Simulation summary

* wurtzite AlN (P63mc), Si(Al)–N(i) center: HSE06 hybrid DFT transition level above valence band (+2/+1) 1.31 eV, transition level below conduction band (+2/+1) 4.29 eV, transition level above valence band (+1/0) 1.74 eV, transition level below conduction band (+1/0) 3.86 eV
* Al2TeSe2 (I41md), F(Se): HSE06 hybrid DFT transition level above valence band (+1/-1) 1.86 eV, transition level below conduction band (+1/-1) 1.43 eV